We ran r²SCAN on kesterite Cu2CdGeSe4 (I-4) and found that its volume of the conventional unit cell is 371.4 Å³ and its number of atoms in the cell is 16.
When orthorhombic yttrium hydride oxide (YHO) (Pnma) is calculated with r2SCAN+D4, the volume of the conventional unit cell (12 atoms) is 148.8 Å³.
When cubic Ca3InO (Pm-3m) is calculated with r²SCAN, the volume of the conventional unit cell is 114.8 Å³, the number of atoms in the cell is 5 and the volume per atom is 22.96 Å³.
When orthorhombic Sr2Sc2Ag2Te3Se3 (Amm2) is calculated with r²SCAN, the volume of the conventional unit cell is 646.2 Å³, the number of formula units Z is 2 and the volume per atom is 26.92 Å³.
We ran r2SCAN+D3(BJ)-ATM+SOC on Ta4GaZnC2 (P-6m2) and found that its volume of the conventional unit cell is 112.7 Å³ and its number of formula units Z is 1.
When orthorhombic PdNiSi (Amm2) is calculated with GGA-PBEsol, the volume of the conventional unit cell (18 atoms) is 225.3 Å³.
When Sr3Co2O6 (C2/m) is calculated with r2SCAN+U, the volume of the conventional unit cell is 299.6 Å³, the number of formula units Z is 2 and the volume per atom is 13.62 Å³.
We ran DFT-LDA on SrHfO3 (R-3c) and found that its volume of the conventional unit cell (hexagonal axes, 30 atoms) is 395.5 Å³ and its volume per atom is 13.18 Å³.
We ran MACE-MPA-0 (machine-learned potential) on AgCdAsS4 (I-4) and found that its volume of the conventional unit cell (Z = 2) is 341.0 Å³.
We ran r²SCAN on cubic Sr6Ag16N (Im-3m) and found that its volume of the conventional unit cell (Z = 2) is 1014 Å³.
We ran HSE on cubic Cs6OTe2 (Fm-3m) and found that its volume of the conventional unit cell is 1577 Å³, its number of formula units Z is 4 and its volume per atom is 43.81 Å³.
When β-FeB (Pnma) is calculated with RPBE, the volume of the conventional unit cell is 64.96 Å³ and the number of atoms in the cell is 8.